DFT results

Rb2NpZrO6 (Fm-3m) by r²SCAN => energy above hull 43 meV/atom, cohesive energy 5.83 eV/atom, density 6.64 g/cm³, formation energy with spin-orbit coupling -3.004 eV/atom
NaPu(PO4)2 (C2/m) by r2SCAN+U => energy above hull 94 meV/atom, density 4.40 g/cm³
Na3TbMo2O6 (C2/m) by r2SCAN+U (remark: 4f levels left out) => energy above hull 15 meV/atom, density 5.75 g/cm³, net moment without 4f moments 0.00 μB per formula unit
gold(III) selenide (Au2Se3) (C2/c) by r2SCAN+rVV10 => energy above hull 91 meV/atom, cohesive energy 3.13 eV/atom, density 8.53 g/cm³, formation energy with spin-orbit coupling 0.011 eV/atom [experiment: Au2Se3 (amorphous): density 4.65 g/cm³]
K2NiNp3O12 (P-1) by r2SCAN+U => energy above hull 91 meV/atom, density 5.51 g/cm³
KCeSeS (R3m) by r2SCAN+rVV10 => energy above hull 45 meV/atom, cohesive energy 4.80 eV/atom, density 4.03 g/cm³
CoInUS3 (Cmcm) by r²SCAN => energy above hull 88 meV/atom, cohesive energy 4.64 eV/atom, density 5.95 g/cm³, formation energy with spin-orbit coupling -1.069 eV/atom
KLiMgO2 (C2/m) by r²SCAN => energy above hull 11 meV/atom, cohesive energy 4.09 eV/atom, density 2.63 g/cm³
Rb2NpI2Cl4 (C2/m) by r2SCAN+rVV10 => energy above hull 39 meV/atom, cohesive energy 3.65 eV/atom, density 4.16 g/cm³, formation energy with spin-orbit coupling -2.020 eV/atom
NaMgBr2Cl (Cmcm) by r²SCAN => energy above hull 36 meV/atom, cohesive energy 3.20 eV/atom, density 3.33 g/cm³
argyrodite-type Ag8SiS6 (Pna21) by r²SCAN => energy above hull 0.0 meV/atom, cohesive energy 3.32 eV/atom, density 6.05 g/cm³ [experiment: density 6.09 g/cm³ (orthorhombic)]
Sr6SnSi2 (Immm) by r²SCAN => energy above hull 72 meV/atom, cohesive energy 3.08 eV/atom, density 3.60 g/cm³, formation energy with spin-orbit coupling -0.488 eV/atom
Na3Tl3CdCl8 (R-3m) by r2SCAN+rVV10 => energy above hull 37 meV/atom, cohesive energy 3.09 eV/atom, density 4.34 g/cm³, formation energy with spin-orbit coupling -1.569 eV/atom
Fr2SiSe4 (C2/m) by r2SCAN+rVV10 => energy above hull 0.0 meV/atom, density 5.17 g/cm³, formation energy with spin-orbit coupling -1.009 eV/atom
BaNiScS3 (P-1) by r²SCAN => energy above hull 31 meV/atom, cohesive energy 5.09 eV/atom, density 4.22 g/cm³
PbHfV2O8 (P-3m1) by r²SCAN => energy above hull 29 meV/atom, cohesive energy 6.10 eV/atom, density 5.43 g/cm³, formation energy with spin-orbit coupling -2.635 eV/atom
Ca2MnTcN4 (Pmmn) by r²SCAN => energy above hull 29 meV/atom, cohesive energy 4.89 eV/atom, density 4.28 g/cm³
BaIn2P2 (P2/m) by r2SCAN+rVV10 => energy above hull 0.0 meV/atom, cohesive energy 3.70 eV/atom, density 5.18 g/cm³
Na5UTe5 (C2/m) by r2SCAN+rVV10 => energy above hull 63 meV/atom, cohesive energy 3.20 eV/atom, density 4.38 g/cm³, formation energy with spin-orbit coupling -1.013 eV/atom
SrNbF6 (R-3m) by r²SCAN => energy above hull 62 meV/atom, cohesive energy 5.31 eV/atom, density 2.89 g/cm³
Cs2RbAu3Bi2 (R-3m) by r2SCAN+rVV10 => energy above hull 31 meV/atom, cohesive energy 2.78 eV/atom, density 7.82 g/cm³, formation energy with spin-orbit coupling -0.376 eV/atom
Cs3LiCe2Se6 (C2/m) by r2SCAN+rVV10 => energy above hull 46 meV/atom, cohesive energy 4.10 eV/atom, density 4.92 g/cm³
Ba4Bi2P (C2/m) by r2SCAN+rVV10 => energy above hull 77 meV/atom, cohesive energy 3.65 eV/atom, density 5.91 g/cm³
ZrP2Se6 (R3) by r2SCAN+rVV10 => energy above hull 0.0 meV/atom, cohesive energy 3.85 eV/atom, density 4.26 g/cm³